Computed values

- Pd3Pt2Cu3 [Immm]: DFT-r2SCAN σ_abs/V for a small spherical nanoparticle in water at λ = 400–700 nm 15 μm²/μm³, σ_abs/V for a small spherical nanoparticle in water at λ = 700–1350 nm 3.2 μm²/μm³
- hexagonal YRhAs [#189]: DFT-r2SCAN σ_abs/V for a small spherical nanoparticle in water at λ = 400–700 nm 12 μm²/μm³, σ_abs/V for a small spherical nanoparticle in water at λ = 700–1350 nm 5.8 μm²/μm³
- monoclinic Ba2InSn2 [#12]: DFT-r2SCAN σ_abs/V for a small spherical nanoparticle in water at λ = 400–700 nm 12 μm²/μm³, σ_abs/V for a small spherical nanoparticle in water at λ = 700–1350 nm 3.9 μm²/μm³
- orthorhombic Pr2Ir3Ge5 [#72]: DFT-r2SCAN σ_abs/V for a small spherical nanoparticle in water at λ = 400–700 nm 12 μm²/μm³, σ_abs/V for a small spherical nanoparticle in water at λ = 700–1350 nm 6.5 μm²/μm³
- tetragonal La5Ir2Ge [#140]: DFT-r2SCAN σ_abs/V for a small spherical nanoparticle in water at λ = 400–700 nm 15 μm²/μm³, σ_abs/V for a small spherical nanoparticle in water at λ = 700–1350 nm 5.6 μm²/μm³
- orthorhombic TiTaN [#62]: DFT-r2SCAN σ_abs/V for a small spherical nanoparticle in water at λ = 400–700 nm 15 μm²/μm³, σ_abs/V for a small spherical nanoparticle in water at λ = 700–1350 nm 4.9 μm²/μm³
- cubic CaAg3O4 [#223]: DFT-r2SCAN σ_abs/V for a small spherical nanoparticle in water at λ = 400–700 nm 14 μm²/μm³, σ_abs/V for a small spherical nanoparticle in water at λ = 700–1350 nm 28 μm²/μm³
- tetragonal Cu5Zn2Ge [#139]: DFT-r2SCAN σ_abs/V for a small spherical nanoparticle in water at λ = 400–700 nm 22 μm²/μm³, σ_abs/V for a small spherical nanoparticle in water at λ = 700–1350 nm 2.5 μm²/μm³